First-principles data

compound & symmetry & case & theory & result \\
\hline
VW2Si6 & I4/mmm & - & vdW-DF3-opt1 & calculated energy band gap 0.00 eV \\
FrKTe5 & Cm & - & r²SCAN+rVV10 & energy above hull (E_hull) 19 meV atom⁻¹; volumetric mass density 5.30 g/cm³; SOC-corrected formation energy -0.613 eV per atom \\
HfTa3WC5 & I4mm & (110)-oriented surface, t_film = 8.9 Å & HSE12s & N(E) within ~0.2 eV of E_F 0.258 states/eV per atom \\
KBa5BiZn3Ge5O19(O2) & P2_1 & - & HSE06 & calculated energy band gap 4.32 eV \\